Calculated properties

With PBE, we obtain for CaPdBi (Pnma) a volume of the unit cell (12 atoms) of 297.4 Å³.

With PBEsol, we obtain for zirconium monosilicide (ZrSi) (Fm-3m) a unit-cell volume of 152.6 Å³ and a number of atoms in the cell of 8.

Calculations on SiGa (I-4m2) with CHGNet 0.3.0 (machine-learned potential) yield a volume of the unit cell (4 atoms) of 68.75 Å³ and a volume per atom of 17.19 Å³.

With PBEsol, we obtain for NbCoAg (P63/mmc) a cell volume (Z = 2) of 87.94 Å³.

Calculations on triiron silicide (Fe3Si) (Fm-3m) with PBE yield a volume of the conventional unit cell of 177.8 Å³ and a number of formula units Z of 4.

Calculations on Gd2Th3C (R-3m) with r²SCAN yield a volume of the unit cell (hexagonal axes, 18 atoms) of 525.4 Å³.

Calculations on Sn3S2Se4 (Cm) with SevenNet-l3i5+D3(BJ) (machine-learned potential) yield a conventional cell volume of 451.0 Å³, a number of formula units Z of 2 and a volume per atom of 25.05 Å³.

With r²SCAN, we obtain for Mn2Fe2Co3Ni (P4/mmm) a cell volume of 94.08 Å³ and a number of formula units Z of 1.

Calculations on HgNi3OF6 (Cmc21) with PBE+U yield a volume of the conventional unit cell (Z = 4) of 528.0 Å³.

With PBE0, we obtain for BaZnP2O7 (P-1) a conventional cell volume of 294.1 Å³ and a number of atoms in the cell of 22.

Calculations on Zr3TiNb2Ge4 (Amm2) with HSE06 yield a unit cell volume of 355.4 Å³, a number of formula units Z of 2 and a volume per atom of 17.77 Å³.

With r²SCAN, we obtain for Li5Sr3CuSi3O12 (P21) a unit-cell volume of 541.0 Å³ and a number of atoms in the cell of 48.

With r2SCAN+D3(BJ), we obtain for C6H4F8N2O6 (P-1) a cell volume (26 atoms) of 273.7 Å³.

Calculations on Cs2ErInBr4Cl2 (P21/c) with r2SCAN+rVV10 yield a unit cell volume (20 atoms) of 745.0 Å³ and a volume per atom of 37.25 Å³.

With SevenNet-0 (machine-learned potential), we obtain for BaZrSb2O8 (P-3m1) a cell volume V of 225.9 Å³ and a number of formula units Z of 1.

With PBEsol, we obtain for SbGa3AlP5 (R3m) a conventional cell volume (hexagonal axes) of 654.3 Å³ and a number of atoms in the cell of 30.

Calculations on barium oxide (BaO) (F-43m) with BEEF-vdW yield a cell volume (Z = 4) of 215.1 Å³.

With MACE-MPA-0 (machine-learned potential), we obtain for Hg2AsCl (P3m1) a cell volume V (Z = 1) of 127.0 Å³ and a volume per atom of 31.74 Å³.

Calculations on Ga3As2PO12 (C2) with PBEsol yield a conventional cell volume of 487.6 Å³ and a number of formula units Z of 2.

Calculations on Ag2InGaTeSe3 (P1) with HISS yield a unit-cell volume of 221.3 Å³, a number of formula units Z of 1 and a volume per atom of 27.66 Å³.

With HSE06, we obtain for Rh5Mg (Cmmm) a cell volume V of 166.5 Å³ and a number of atoms in the cell of 12.

With r²SCAN, we obtain for NbTaC (P21/m) a cell volume (6 atoms) of 83.78 Å³.

Calculations on DyCu2In (Fm-3m) with r²SCAN yield a unit cell volume (16 atoms) of 284.5 Å³.

With rev-vdW-DF2, we obtain for HfZrTiPtS8 (P2/m) a conventional cell volume (Z = 1) of 246.6 Å³.

With r²SCAN, we obtain for Th2AsON (Pmmn) a conventional cell volume (20 atoms) of 393.4 Å³.

With PET-OMat-S (machine-learned potential), we obtain for AuCu3 (Pmmm) a unit cell volume of 53.67 Å³ and a number of atoms in the cell of 4.

Calculations on Hf3Pt2CoAl3 (P-62m) with optB88-vdW yield a volume of the conventional unit cell of 151.6 Å³, a number of formula units Z of 1 and a volume per atom of 16.84 Å³.

Calculations on Hg4Zn4Se7S (P1) with PBEsol yield a conventional cell volume (16 atoms) of 398.4 Å³.

Calculations on In2AlP2As (I-4m2) with SG4 yield a cell volume V (Z = 2) of 291.5 Å³.

Calculations on HfMo2N3 (Immm) with PBEsol yield a unit cell volume (12 atoms) of 126.7 Å³.

Calculations on Y6C2PS3 (C2/m) with MACE-MPA-0 (machine-learned potential) yield a volume of the unit cell (24 atoms) of 481.4 Å³.

Calculations on La2CoZrO6 (Fm-3m) with r2SCAN+rVV10 (remark: not the ground state) yield a volume of the unit cell (Z = 4) of 516.2 Å³.